Computed values

- marcasite-type RuTe2 (Pnnm), electrons: r2SCAN+SOC (remark: The undoped crystal's own electrons and holes change the coefficient by 10 μV/K or more up to 10¹⁹ per cm³ at 600 K and up to 10¹⁹ at 900 K, and the second set's often at heavier doping and lower temperature too. Those values, of which some even have their sign reversed, hang on the gap, and on giving electrons and holes the same relaxation time. r2SCAN usually makes a gap too narrow. HSE06 gives these bands a gap of 0.97 eV) thermopower at 900 K for a doping level of 1e+18 cm⁻³ 15 μV/K, thermopower at 900 K for a doping level of 1e+19 cm⁻³ -200 μV/K, thermopower at 900 K for a doping level of 1e+20 cm⁻³ -336 μV/K, thermopower at 900 K for a doping level of 1e+21 cm⁻³ -177 μV/K
- La6OsPt2Cl3 (C2/m): r2SCAN+rVV10 avg. Bader charge (La) 1.45 e, avg. Bader charge (Os) -2.11 e, avg. Bader charge (Pt) -1.97 e, avg. Bader charge (Cl) -0.89 e
- 1L-MoTe2/Pd(110) interface: r2SCAN+rVV10 work per unit area to rigidly separate the interface 1.703 J m-2, interlayer distance 2.224 Å, WF of the contact 4.798 eV
- Y2PdGa (#225), neutral palladium-on-yttrium antisite (Pd_Y), 32 atoms per supercell: DFT (r2SCAN) average outward relaxation of the first-neighbor shell around the defect -0.101 Å, maximum atomic displacement in the host lattice 0.273 Å
- Mg5In (Cmcm): DFT (r2SCAN) ⟨ε_2^inter⟩ (λ = 800–2500 nm) 76.1, average 700–1350 nm optical absorption per particle volume for a small spherical nanoparticle in water 1.0 μm² per μm³, average 400–700 nm optical absorption per particle volume for a small spherical nanoparticle in water 5.0 μm² per μm³
- Au4SnSb (C2/m): DFT (LDA) (remark: doubtful: it includes the strain energy of another functional's geometry) formation energy from the elements -0.01 eV atom⁻¹
- BaHfV2O8 (#164), conduction electrons: r2SCAN+SOC maximum PF/τ at 300 K 8.1 ×10¹⁰ W/(m K² s), maximum PF/τ at 600 K 21 ×10¹⁰ W/(m K² s), maximum PF/τ at 900 K 30 ×10¹⁰ W/(m K² s)
- Ba3ZrTiRuO9 (#38), fixed Sr3ZrTiRuO9 cell: PBEsol+DMFT largest long-lived d-shell local moment in the paramagnetic state 1.424 Bohr magnetons, max. d-shell μ_inst 1.926 Bohr magnetons, effective mass enhancement 3.338
- Hf6ScGaN (P3m1): r2SCAN-L volume 19.4 Å³/atom
- Sr3Fe2O7 (#139): DFT (r2SCAN) net spin moment 0.00 μ_B/atom
- Mg2Pd4Pt2B (#139): DFT (r2SCAN) intraband plasma frequency 4.14 eV, √⟨v_F²⟩ 5.20 ×10⁵ m/s, resistivity–mean free path product (ρλ) 16.3 ×10⁻¹⁶ Ω m², minimum plasma energy ħω_p 3.99 eV, maximum plasma energy ħω_p 4.44 eV, ρλ along the most favorable axis 14.4 ×10⁻¹⁶ Ω m²
- Ca2PdRh (#225): DFT-PBEsol mean density of states in a window of roughly ±0.2 eV centred on E_F 0.367 states/eV per atom, Hill shear modulus 22.78 GPa, modulus of elasticity (Hill average) 61.82 GPa, C11 87.56 GPa, C12 63.97 GPa, C44 35.34 GPa
- HfVFeNi (#99): PBEsol+DMFT largest long-lived d-shell local moment in the paramagnetic state 0.237 Bohr magnetons, max. d-shell μ_inst 1.874 Bohr magnetons, effective mass enhancement 1.277
- CuTaS3 (Pnma): r2SCAN+SOC (remark: The undoped crystal's own electrons and holes change the coefficient by 10 μV/K or more up to 10¹⁹ per cm³ at 600 K and up to 10²⁰ at 900 K, and the second set's often at heavier doping and lower temperature too. Those values, of which some even have their sign reversed, hang on the gap, and on giving electrons and holes the same relaxation time. r2SCAN usually makes a gap too narrow) intrinsic Seebeck coefficient along the c axis at 600 K 106 μV/K, intrinsic Seebeck coefficient along the c axis at 900 K 146 μV/K
- ScInTe3 (Cmc21), interstitial H, in the growth that favours it most: r2SCAN+rVV10 with HSE06 band edges ΔH_f (E_F = E_VBM + E_g/2) 1.48 eV
- O'3-sodium nickel dioxide: r2SCAN0 formation energy from the elements -1.56 eV atom⁻¹
- RbTlSnF6 (#163): r2SCAN shifted to the HSE06 gap index of refraction at 589 nm for light polarized perpendicular to the c-axis 1.57, refractive index n in the crystallographic c direction at λ = 589 nm 1.59
- La2Pd2Cu (#71): DFT (r2SCAN) θ_D^el 175.2 K
- AuN2Te (#2): HSE06+SOC ratio of electrical conductivity to relaxation time along the highest-conductivity axis at 600 K without doping 0.00063 ×10¹⁸ per Ω m s, ratio of electrical conductivity to relaxation time along the highest-conductivity axis at 900 K without doping 0.037 ×10¹⁸ per Ω m s, relaxation-time-normalized conductivity at 600 K (undoped, second-highest principal value) 0.00021 ×10¹⁸ per Ω m s, relaxation-time-normalized conductivity at 900 K (undoped, second-highest principal value) 0.012 ×10¹⁸ per Ω m s
- PdGeS3 (C2/m), Sb on Ge's site, in the growth that favours it most: r2SCAN+rVV10 with HSE06 band edges ΔH_f (E_F = E_VBM + E_g/2) 1.07 eV
- (100) BaSi2-type barium digermanide surface, Ba termination above Ge: DFT (r2SCAN) surface formation energy 0.51 J m-2
- Zr2Ni4AlSi3 (#115): DFT (r2SCAN) ε_2 at 3 eV excluding the intraband (Drude) term 15, ε_2 at 5 eV excluding the intraband (Drude) term 9.3
- ScMg3 (#123): DFT (r2SCAN) log-log slope of magnetic moment versus volume 1.43, inverse volume compressibility 43.5 GPa
- MgSeO4 (Pnma), S on O's site, site 4c at 0.12 0.25 0.79, in equilibrium with the phases into which the crystal would decompose: r2SCAN with HSE06 band edges (remark: further charges may be stable) ΔH_f (E_F = E_VBM + E_g/2) 7.25 eV